Calculated properties

Formula  Space group  Method  Result
Cd2Ag3CuGe2S2Te6  P1  r2SCAN  conventional cell volume (Z = 1) 458.9 Å³; volume per atom 28.68 Å³
Ta8Si  I4/mmm  r2SCAN  volume of the conventional unit cell 315.3 Å³; number of atoms in the cell 18
SrBaTi2O6  Amm2  PBE  volume of the unit cell (20 atoms) 256.4 Å³
Nb12CuPb3  Fm-3  PET-MAD-S 1.6 (machine-learned potential)  unit cell volume 1198 Å³; number of formula units Z 4; volume per atom 18.71 Å³
BaInPb  P63/mmc  r2SCAN+rVV10  volume of the unit cell (Z = 4) 420.2 Å³
Rb2Ge3Te5  C2/m  PET-MAD-S 1.6 (machine-learned potential)  unit cell volume 728.1 Å³; number of atoms in the cell 20
zincite (zinc monoxide)  -  r2SCAN  unit-cell volume (4 atoms) 47.10 Å³
Ti5Sb  Cmmm  r2SCAN+SOC  volume of the unit cell 212.2 Å³; number of atoms in the cell 12; volume per atom 17.68 Å³
2H-YCuO2  P63/mmc  PBEsol  volume of the conventional unit cell (Z = 2) 120.4 Å³
Bi3Pd12La  P4/mmm  r2SCAN  volume of the conventional unit cell 281.0 Å³; number of atoms in the cell 16
Bi2TlTe3  P-3m1  r2SCAN+rVV10  cell volume 203.9 Å³; number of atoms in the cell 6
W2Sc2BC2  P1  HSE06  cell volume (14 atoms) 185.5 Å³